Calculated properties

At the r²SCAN level, tetragonal Al3 Cu1 P2 Se2 (P4̄m2) shows an elastic Debye temperature θD of 398.1 K.
At the r²SCAN level, tetragonal Cu3 Ni1 Sb4 Sr2 (P4̄m2) shows a reflectance at a wavelength of 450 nm of 45 %, a reflectance at a wavelength of 550 nm of 40 %, a reflectance at a wavelength of 633 nm of 35 % and a reflectance at a wavelength of 650 nm of 39 %.